r²SCAN gives Fe4HfPt (F-43m) a ΔH_f of -0.3 eV per atom.